DFT results

PET-OMat-S (machine-learned potential) predicts that monoclinic In<sub>4</sub>Ag<sub>3</sub>Sb (#6) has a unit-cell volume (8 atoms) of 192.4 Å³. PW91 predicts that beta-tungsten disilicide has a unit-cell volume (9 atoms) of 123.2 Å³ and a volume per atom of 13.69 Å³. r²SCAN+rVV10 gives monoclinic Sn<sub>2</sub>PuRbF<sub>8</sub> (#10) a unit-cell volume (Z = 1) of 206.0 Å³. r2SCAN meta-GGA gives tetragonal Ga<sub>2</sub>Ir<sub>4</sub>CsSi<sub>2</sub> (#123) a unit-cell volume of 174.3 Å³, a number of atoms in the cell of 9 and a volume per atom of 19.37 Å³. r2SCAN meta-GGA gives Zr4W4Re5 (C2/m) a unit-cell volume of 455.5 Å³ and a number of atoms in the cell of 26. EAM (force field) predicts that Fe7Al2 (P-3m1) has a unit-cell volume of 111.9 Å³, a number of formula units Z of 1 and a volume per atom of 12.43 Å³. r²SCAN+rVV10 predicts that LiBO2 (I-42d) has a unit-cell volume of 113.3 Å³ and a number of atoms in the cell of 16. r²SCAN+rVV10 predicts that tetragonal Ga<sub>2</sub>Co<sub>5</sub>Fe (#123) has a unit-cell volume of 91.04 Å³ and a number of formula units Z of 1. r²SCAN+rVV10 gives trigonal ZrMg<sub>2</sub>S<sub>3</sub> (#164) a unit-cell volume (Z = 1) of 104.5 Å³. r²SCAN+rVV10 predicts that rhombohedral Nb<sub>2</sub>CSe<sub>2</sub> (#166) has a unit-cell volume (hexagonal axes, 15 atoms) of 262.6 Å³. DFT (PBEsol) gives rhombohedral Ga<sub>6</sub>YLa<sub>2</sub> (#166) a unit-cell volume (hexagonal axes, 27 atoms) of 598.0 Å³. r2SCAN meta-GGA predicts that tetragonal Co<sub>5</sub>MnTa<sub>2</sub>B<sub>2</sub> (#127) has a unit-cell volume (20 atoms) of 218.2 Å³ and a volume per atom of 10.91 Å³. DFT (PBEsol) predicts that cubic ZrS<sub>2</sub> (zirconium disulfide) (#227) has a unit-cell volume (Z = 16) of 1092 Å³ and a volume per atom of 22.76 Å³. r2SCAN meta-GGA gives tetragonal Fe<sub>5</sub>SiB<sub>2</sub> (#140) a unit-cell volume of 314.9 Å³, a number of atoms in the cell of 32 and a volume per atom of 9.840 Å³. r²SCAN+rVV10 predicts that monoclinic Cs<sub>2</sub>AsTe<sub>3</sub> (#14) has a unit-cell volume of 1010 Å³, a number of formula units Z of 4 and a volume per atom of 42.10 Å³. r²SCAN+SOC predicts that monoclinic GaInSbAs (#9) has a unit-cell volume (16 atoms) of 455.8 Å³. vdW-DF-cx predicts that tetragonal FeS (iron(II) sulfide) (#129) has a unit-cell volume (Z = 2) of 61.82 Å³ and a volume per atom of 15.46 Å³. r²SCAN+rVV10 predicts that monoclinic GaNaTeSe (#9) has a unit-cell volume (16 atoms) of 459.0 Å³. DFT (PBE) predicts that tetragonal NiO (nickel(II) oxide) (#131) has a unit-cell volume (4 atoms) of 40.22 Å³. MACE-MPA-0 (machine-learned potential) gives ZrCo2P2 (I4/mmm) a unit-cell volume (Z = 2) of 126.7 Å³. PET-OMat-S (machine-learned potential) gives orthorhombic Pt<sub>3</sub>AlMo<sub>4</sub> (#38) a unit-cell volume of 245.6 Å³, a number of formula units Z of 2 and a volume per atom of 15.35 Å³. DFT (PBEsol) predicts that orthorhombic SrCaMgPBi (#36) has a unit-cell volume (Z = 4) of 569.7 Å³. DFT (PBEsol) gives TiTaGe2 (Pmm2) a unit-cell volume (4 atoms) of 64.25 Å³ and a volume per atom of 16.06 Å³. HSE06+D3(BJ) gives Al4TeSeS2 (#160) a unit-cell volume (hexagonal axes) of 566.6 Å³, a number of formula units Z of 3 and a volume per atom of 23.61 Å³.